Formula  Space group  Theory  Remark  Hole mass in the heaviest direction [mₑ]
orthorhombic Zn4Ga2As3I5  #25  r²SCAN  or more  50